Simulation summary

Crystal, Symmetry, System, Theory, Remark, Result
Na3Sn2ClF6, R-3c, interstitial H, HSE, -, (+/-) level relative to the valence band maximum 2.64 eV; (+/-) level's depth below the conduction band minimum 1.59 eV
zinc-blende indium phosphide, -, Be_In-v_In pair, HSE, Be_In–v_In(0) can rearrange into a lower defect; the host may rearrange around Be_In–v_In(0); Be_In–v_In can rearrange into a lower defect, (0/3-) level relative to the valence band maximum 1.20 eV; (0/3-) level's depth below the conduction band minimum 0.15 eV
AgBiF4 (silver bismuth fluoride), P4/mmm, S_F, r2SCAN with HSE06 band edges, -, (0/-) level relative to the valence band maximum 1.86 eV; (0/-) level's depth below the conduction band minimum 1.95 eV
amorphous La2O3, -, "F_O, mean over sites", HSE, this method failed its lab check; a learned potential made the glass; the carrier often lies away from the defect, (+/0) level relative to the valence band maximum 3.94 eV; (+/0) level's depth below the conduction band minimum 0.82 eV; (0/-) level relative to the valence band maximum 4.26 eV; (0/-) level's depth below the conduction band minimum 0.49 eV; (+/-) level relative to the valence band maximum 4.10 eV; (+/-) level's depth below the conduction band minimum 0.65 eV
TlTaS3, Pnma, V on Ta's site, r2SCAN with HSE06 band edges, further charges may be stable, (2+/0) level relative to the valence band maximum 0.41 eV; (2+/0) level's depth below the conduction band minimum 0.69 eV; (0/-) level relative to the valence band maximum 0.51 eV; (0/-) level's depth below the conduction band minimum 0.58 eV
amorphous La2Si2O7, -, "Re_Si, mean over sites", r²SCAN, the same calculation in HSE06 failed its lab check; a learned potential made the glass, (3+/2+) level relative to the valence band maximum 1.01 eV; (2+/+) level relative to the valence band maximum 1.91 eV; (+/0) level relative to the valence band maximum 2.46 eV; (0/-) level relative to the valence band maximum 3.16 eV; (2+/0) level relative to the valence band maximum 2.18 eV
bismuth metasilicate, Cmc2_1, As_Si, r2SCAN with HSE06 band edges, -, (+/-) level relative to the valence band maximum 2.43 eV; (+/-) level's depth below the conduction band minimum 1.59 eV
LiTlS, P4/nmm, Tl vacancy, HSE, -, (0/-) level relative to the valence band maximum 0.00 eV; (0/-) level's depth below the conduction band minimum 1.51 eV
Bi3GaS6 (bismuth gallium sulfide), Cmc2_1, "Pm_Bi, site 8b at 0.19 0.4 0.07", r2SCAN+rVV10 with HSE06 band edges, "further charges may be stable; Its formation energy is below zero at every Fermi level, so either the crystal takes up this defect in bulk, or a competing phase that would limit it isn't listed; 4f levels left out", (3+/2+) level relative to the valence band maximum 0.37 eV; (3+/2+) level's depth below the conduction band minimum 1.77 eV; (2+/0) level relative to the valence band maximum 0.72 eV; (2+/0) level's depth below the conduction band minimum 1.42 eV
2H-molybdenum disulfide, -, v_Mo-v_S pair, HSE, v_Mo–v_S(-3) may not be converged, (2-/3-) level relative to the valence band maximum 1.38 eV; (2-/3-) level's depth below the conduction band minimum 0.05 eV
Y3Au3Bi4 intermetallic, I-43d, Zr_Y, DD-RSH-CAM, -, (+/0) level relative to the valence band maximum 0.60 eV; (+/0) level's depth below the conduction band minimum 0.00 eV
Al4TiO8 (aluminum titanium oxide), C2/m, Al_i, r2SCAN with HSE06 band edges, further charges may be stable, (3+/2+) level relative to the valence band maximum 2.62 eV; (3+/2+) level's depth below the conduction band minimum 1.55 eV
anti-Ruddlesden–Popper Bi2Ca4O, -, Bi_O, HSE, -, (0/-) level relative to the valence band maximum 1.02 eV; (0/-) level's depth below the conduction band minimum 0.40 eV
alpha-zinc pyrovanadate, -, Zn_i, r2SCAN with HSE06 band edges, further charges may be stable, (2+/+) level relative to the valence band maximum 2.76 eV; (2+/+) level's depth below the conduction band minimum 1.28 eV
sodium hexafluoroscandate, P2_1/c, Sc_i, r2SCAN with HSE06 band edges, -, (+/0) level relative to the valence band maximum 7.88 eV; (+/0) level's depth below the conduction band minimum 1.45 eV
kesterite ZnAg2SiSe4, -, v_Si, HSE, further charges may be stable, (2+/+) level relative to the valence band maximum 0.67 eV; (2+/+) level's depth below the conduction band minimum 1.30 eV; (+/0) level relative to the valence band maximum 0.69 eV; (+/0) level's depth below the conduction band minimum 1.28 eV
amorphous HfO2, -, "interstitial Fe, mean over sites", r²SCAN, the same calculation in HSE06 failed its lab check; a learned potential made the glass, (4+/3+) level relative to the valence band maximum 0.10 eV; (3+/2+) level relative to the valence band maximum 1.42 eV; (2+/+) level relative to the valence band maximum 2.91 eV; (+/0) level relative to the valence band maximum 3.76 eV
tin disulfide, Fd-3m, Cl_S, r2SCAN with HSE06 band edges, -, (+/0) level relative to the valence band maximum 2.03 eV; (+/0) level's depth below the conduction band minimum 0.04 eV
Dy2OS2, Pnma, F_O, HSE, further charges may be stable; 4f levels left out, (+/0) level relative to the valence band maximum 3.10 eV; (+/0) level's depth below the conduction band minimum 0.03 eV
AgCd2GaSe4 (silver cadmium gallium selenide), I-42m, v_Ga, r2SCAN+rVV10 with HSE06 band edges, further charges may be stable, (2-/3-) level relative to the valence band maximum 1.38 eV; (2-/3-) level's depth below the conduction band minimum 0.07 eV
CuCdAlTe3, Cm, Cu vacancy, HSE, -, (0/-) level relative to the valence band maximum 0.04 eV; (0/-) level's depth below the conduction band minimum 1.47 eV
CuAlSnSe4, I-4, Cu vacancy, HSE, -, (0/-) level relative to the valence band maximum 0.07 eV; (0/-) level's depth below the conduction band minimum 1.52 eV
BaCuScS3 (barium copper scandium sulfide), Cmcm, La_Ba, r2SCAN with HSE06 band edges, -, (+/0) level relative to the valence band maximum 1.74 eV; (+/0) level's depth below the conduction band minimum 0.03 eV
1:2 ordered perovskite barium magnesium niobate, -, "Mg_Ba, site 2d at 1/3 2/3 0.33", r2SCAN with HSE06 band edges, further charges may be stable, (2+/0) level relative to the valence band maximum 0.88 eV; (2+/0) level's depth below the conduction band minimum 3.40 eV
K3AlP2, P-1, "Si on P's site, site 2i at 0.5 0.83 0.32", r2SCAN+rVV10 with HSE06 band edges, further charges may be stable, (0/-) level relative to the valence band maximum 0.81 eV; (0/-) level's depth below the conduction band minimum 0.60 eV
tetragonal BaTiO3, P4mm, Ni on Ba's site, DD-RSH-CAM, "further charges may be stable; By its imaginary polar vibration the perfect crystal would distort at 0 K, and these numbers are for the undistorted form", (0/2-) level relative to the valence band maximum 3.56 eV; (0/2-) level's depth below the conduction band minimum 0.78 eV
Ca4SiN4, P2_1/c, P_Si, HSE, -, (+/0) level relative to the valence band maximum 2.43 eV; (+/0) level's depth below the conduction band minimum 0.03 eV
Sr5SeS4, C2/m, "Li_Sr, site 4i at 0.4 0 0.6", r2SCAN+rVV10 with HSE06 band edges, -, (0/-) level relative to the valence band maximum 0.67 eV; (0/-) level's depth below the conduction band minimum 2.62 eV
Ca3Ga2P4 (calcium gallium phosphide), C2/c, H_i, HSE, -, (+/-) level relative to the valence band maximum 0.56 eV; (+/-) level's depth below the conduction band minimum 1.13 eV
HfZrO4, Pc, "vacancy of Hf next to a vacancy of O, an ordered alloy", r²SCAN, the host may rearrange around v_Hf–v_O(+2); a lower state of v_Hf–v_O(+2) may be missing; the host may rearrange around v_Hf–v_O(+1), (2+/+) level relative to the valence band maximum 0.46 eV
4H-silicon carbide, -, C_Si-P_Si pair, r²SCAN, -, (+/-) level relative to the valence band maximum 2.51 eV
Mg4TeSe3, R3m, "Mn on Mg's site, site 3a at 0 0 0", r2SCAN+rVV10 with HSE06 band edges, -, (+/0) level relative to the valence band maximum 0.14 eV; (+/0) level's depth below the conduction band minimum 2.32 eV